Calculated properties

According to r2SCAN+rVV10, HgSeO2F [P21/c, #14] has a cell volume V of 388.6 Å³ and a number of formula units Z of 4.

According to SOGGA, CdInAsS [R3m] has a unit cell volume (hexagonal axes, Z = 3) of 315.7 Å³ and a volume per atom of 26.31 Å³.